Calculated properties

N on Sb's site in hexagonal antiperovskite Ba3SbN (P63/mmc) was studied in DFT-HSE06, where its transition level above valence band (0/-1) equals 1.24 eV and its transition level below conduction band (0/-1) equals 0.20 eV.

Interstitial O in silver zinc phosphate (#14) was studied in r2SCAN with HSE06 band edges, where its transition level above valence band (+1/0) equals 0.66 eV, its transition level below conduction band (+1/0) equals 2.93 eV, its transition level above valence band (0/-1) equals 1.82 eV, its transition level below conduction band (0/-1) equals 1.77 eV, its transition level above valence band (-1/-2) equals 2.87 eV and its transition level below conduction band (-1/-2) equals 0.72 eV.

An As vacancy in InAsSe$_{3}$ (#36) was studied in DFT-HSE06 (remark: further charges may be stable), where its transition level above valence band (+1/-3) equals 0.59 eV and its transition level below conduction band (+1/-3) equals 0.63 eV.

Within r2SCAN with HSE06 band edges, the H interstitial in WSrBa$_{2}$O$_{6}$ (#12) is found to have a transition level above valence band (+1/0) of 3.79 eV and a transition level below conduction band (+1/0) of 0.51 eV.

Antisite Sn on the Bi sublattice in SnBiBS$_{4}$ (#4) was studied in DD-RSH-CAM (remark: further charges may be stable), where its transition level above valence band (+1/-1) equals 0.41 eV and its transition level below conduction band (+1/-1) equals 1.81 eV.

Within r2SCAN with HSE06 band edges, the Fe interstitial in lead zirconate titanate 50/50 (#160) (remark: further charges may be stable) is found to have a transition level above valence band (+4/+3) of 1.29 eV, a transition level below conduction band (+4/+3) of 2.59 eV, a transition level above valence band (+3/+2) of 2.05 eV, a transition level below conduction band (+3/+2) of 1.83 eV, a transition level above valence band (+2/+1) of 2.70 eV and a transition level below conduction band (+2/+1) of 1.18 eV.

N on S's site in MgAl2S4 (Pnma) (site 4c at 0.42 0.25 0.29) was studied in r2SCAN with HSE06 band edges (remark: further charges may be stable), where its transition level above valence band (0/-1) equals 0.95 eV and its transition level below conduction band (0/-1) equals 3.11 eV.

Within DFT-HSE06, an In-on-C substitution in Si$_{2}$CN$_{4}$ (#41) (remark: further charges may be stable) is found to have a transition level above valence band (+2/+1) of 0.95 eV, a transition level below conduction band (+2/+1) of 4.84 eV, a transition level above valence band (+1/0) of 1.39 eV, a transition level below conduction band (+1/0) of 4.40 eV, a transition level above valence band (0/-1) of 1.91 eV and a transition level below conduction band (0/-1) of 3.88 eV.

Within r2SCAN with HSE06 band edges, the H interstitial in Ti$_{7}$LiCs$_{3}$O$_{16}$ (#1) is found to have a transition level above valence band (+1/0) of 3.75 eV and a transition level below conduction band (+1/0) of 0.81 eV.

Within r2SCAN with HSE06 band edges, antisite Ga on the Mg sublattice in GaMgF$_{5}$ (#20) is found to have a transition level above valence band (+1/-1) of 6.94 eV and a transition level below conduction band (+1/-1) of 1.39 eV.

Within r2SCAN with HSE06 band edges, a Li-on-Sr substitution in Ga$_{4}$Y$_{2}$Sr$_{6}$O$_{15}$ (#5) (Wyckoff position 2a (0, 0, 0)) (remark: further charges may be stable) is found to have a transition level above valence band (0/-1) of 1.33 eV and a transition level below conduction band (0/-1) of 3.90 eV.

Within DFT-HSE06, a defect pair of antisite Si on the Hf sublattice and antisite Si on the Hf sublattice in hafnium(IV) silicate (#141) is found to have a transition level above valence band (0/-2) of 4.04 eV and a transition level below conduction band (0/-2) of 3.20 eV.

Ni on Zn's site in Zn3BeSe4 (P-43m) was studied in r2SCAN with HSE06 band edges, where its transition level above valence band (+1/0) equals 0.15 eV, its transition level below conduction band (+1/0) equals 2.84 eV, its transition level above valence band (0/-1) equals 1.88 eV and its transition level below conduction band (0/-1) equals 1.11 eV.

Within r2SCAN with HSE06 band edges, antisite P on the Al sublattice in AlGa$_{3}$P$_{4}$ (#121) is found to have a transition level above valence band (+2/+1) of 1.09 eV, a transition level below conduction band (+2/+1) of 1.19 eV, a transition level above valence band (+1/0) of 1.39 eV, a transition level below conduction band (+1/0) of 0.89 eV, a transition level above valence band (0/-1) of 2.02 eV and a transition level below conduction band (0/-1) of 0.27 eV.

The Fe interstitial in tetragonal zirconium oxide was studied in r2SCAN with HSE06 band edges (remark: further charges may be stable), where its transition level above valence band (+1/0) equals 4.83 eV and its transition level below conduction band (+1/0) equals 0.88 eV.

Within DD-RSH-CAM, an Ag vacancy in AlHg$_{2}$AgS$_{4}$ (#121) (remark: further charges may be stable) is found to have a transition level above valence band (+1/-1) of 0.69 eV and a transition level below conduction band (+1/-1) of 1.30 eV.

Within r2SCAN with HSE06 band edges, a Be-on-Si substitution in alpha-trisilicon tetranitride (Wyck. 6c, x/a = 0.09, y/b = 0.83, z/c = 0.29) (remark: further charges may be stable) is found to have a transition level above valence band (0/-1) of 0.98 eV, a transition level below conduction band (0/-1) of 5.15 eV, a transition level above valence band (-1/-2) of 1.85 eV and a transition level below conduction band (-1/-2) of 4.28 eV.

A defect pair of a Ge-on-La substitution and a Ge-on-La substitution in A-type lanthanum(III) oxide was studied in DFT-HSE06 (remark: the host may rearrange around Ge_La–Ge_La(+3)), where its transition level above valence band (+3/+2) equals 0.65 eV and its transition level below conduction band (+3/+2) equals 4.65 eV.

Within DFT-HSE06, a Ba-on-Rb substitution in HfRbF$_{5}$ (#64) (remark: further charges may be stable) is found to have a transition level above valence band (+1/0) of 8.49 eV and a transition level below conduction band (+1/0) of 0.62 eV.

The N interstitial in Al$_{2}$MgO$_{4}$ glass (avg. over sites) was studied in DFT-r2SCAN (remark: the same calculation in HSE06 failed its lab check; a learned potential made the glass), where its transition level above valence band (+1/0) equals 1.36 eV, its transition level above valence band (0/-1) equals 1.59 eV, its transition level above valence band (-1/-2) equals 2.34 eV, its transition level above valence band (-2/-3) equals 2.35 eV, its transition level above valence band (+1/-1) equals 1.48 eV and its transition level above valence band (0/-2) equals 1.97 eV.

A Cr-on-Al substitution in krieselite (Al$_{2}$GeO$_{4}$F$_{2}$) was studied in r2SCAN with HSE06 band edges (remark: further charges may be stable), where its transition level above valence band (+2/+1) equals 0.16 eV, its transition level below conduction band (+2/+1) equals 6.31 eV, its transition level above valence band (+1/0) equals 1.64 eV, its transition level below conduction band (+1/0) equals 4.83 eV, its transition level above valence band (0/-1) equals 6.37 eV and its transition level below conduction band (0/-1) equals 0.10 eV.

Antisite Cd on the K sublattice in K$_{2}$CdSe$_{2}$O$_{6}$ (#166) was studied in DFT-HSE06, where its transition level above valence band (+1/0) equals 3.20 eV, its transition level below conduction band (+1/0) equals 2.27 eV, its transition level above valence band (0/-1) equals 3.55 eV, its transition level below conduction band (0/-1) equals 1.92 eV, its transition level above valence band (-1/-3) equals 5.04 eV and its transition level below conduction band (-1/-3) equals 0.43 eV.

Ca vacancy in SrCa3Hf4O12 (Pm) (site 1b at 0.5 0.5 0.41) was studied in r2SCAN with HSE06 band edges, where its transition level above valence band (+2/-1) equals 1.06 eV, its transition level below conduction band (+2/-1) equals 5.01 eV, its transition level above valence band (-1/-2) equals 1.34 eV and its transition level below conduction band (-1/-2) equals 4.73 eV.

A C-on-O substitution in orthorhombic bismuth tungsten oxide (#29) (Wyckoff position 4a (0.23, 0.27, 0.85)) was studied in r2SCAN with HSE06 band edges, where its transition level above valence band (+4/+3) equals 2.04 eV, its transition level below conduction band (+4/+3) equals 1.32 eV, its transition level above valence band (0/-2) equals 2.55 eV and its transition level below conduction band (0/-2) equals 0.80 eV.

A N-on-S substitution in In$_{2}$Cu$_{2}$SeS$_{3}$ (#5) (Wyck. 2b, frac. coords. 0 0.21 0.5) was studied in r2SCAN with HSE06 band edges, where its transition level above valence band (0/-1) equals 0.18 eV and its transition level below conduction band (0/-1) equals 0.91 eV.

Within DFT-HSE06, O on F's site in LiAsF6 (R-3) is found to have a transition level above valence band (+1/0) of 1.95 eV, a transition level below conduction band (+1/0) of 6.43 eV, a transition level above valence band (0/-1) of 4.95 eV and a transition level below conduction band (0/-1) of 3.42 eV.

A Ge vacancy in olivine-type Mg$_{2}$GeSe$_{4}$ was studied in DFT-HSE06 (remark: further charges may be stable), where its transition level above valence band (+2/+1) equals 0.97 eV, its transition level below conduction band (+2/+1) equals 1.45 eV, its transition level above valence band (+1/0) equals 1.24 eV and its transition level below conduction band (+1/0) equals 1.19 eV.

Within r2SCAN+rVV10 with HSE06 band edges, antisite Bi on the Cu sublattice in emplectite CuBiS$_{2}$ (remark: further charges may be stable) is found to have a transition level above valence band (+2/+1) of 0.92 eV, a transition level below conduction band (+2/+1) of 0.37 eV, a transition level above valence band (+1/0) of 1.00 eV and a transition level below conduction band (+1/0) of 0.29 eV.

The H interstitial in Ti$_{2}$Ba$_{3}$O$_{7}$ (#42) was studied in r2SCAN with HSE06 band edges, where its transition level above valence band (+1/-1) equals 3.28 eV and its transition level below conduction band (+1/-1) equals 0.59 eV.

Within DFT-HSE06, a Tm-on-Mg substitution in MgSiAsP (#24) (remark: 4f levels left out) is found to have a transition level above valence band (+1/0) of 1.85 eV and a transition level below conduction band (+1/0) of 0.04 eV.

A Ge vacancy in zinc-blende GeSi was studied in r2SCAN with HSE06 band edges, where its transition level above valence band (-1/-2) equals 0.59 eV and its transition level below conduction band (-1/-2) equals 0.51 eV.

Within r2SCAN with HSE06 band edges, a C vacancy in Al$_{3}$ScC$_{3}$ (#194) (crystallographic site 4f, x/a = 1/3, y/b = 2/3, z/c = 0.09) (remark: further charges may be stable) is found to have a transition level above valence band (+2/+1) of 0.74 eV, a transition level below conduction band (+2/+1) of 0.01 eV, a transition level above valence band (+1/0) of 0.74 eV and a transition level below conduction band (+1/0) of 0.00 eV.